Calculated properties

K₂Mg₂Si₂O₇ (P3̄1m), (101̄0) face, 13.2 Å thin film
functional: SOGGA
surface ionisation energy: 3.9 eV

C₂₁H₁₆FN (P1̄)
functional: r2SCAN+rVV10 shifted to the HSE06 gap
n(589 nm) at 23° from the b axis: 1.65
real part of the refractive index at 589 nm with the electric field 31° off the a axis: 2.01
refractive index (589 nm, 29° from c): 2.12

hematite (Fe₂O₃)
functional: PBEsol+DMFT at 600 K, paramagnetic
largest DMFT instantaneous on-site magnetic moment (z component): 4.73 Bohr magnetons
maximum persistent local magnetic moment along one axis in the paramagnetic state (DMFT): 4.71 Bohr magnetons
E_g (DMFT, paramagnetic): 4.0 eV
measured: band gap 2.2 eV (hematite, direct)

delafossite AgRhO₂, Rh 3d XPS peak, reference: rhodium, in space group 225
functional: r2SCAN
binding energy below the valence band edge: 308.12 eV
chemical shift of the core level: 0.92 eV
initial-state CLS: -0.28 eV
final-state relaxation component of ΔBE: 1.20 eV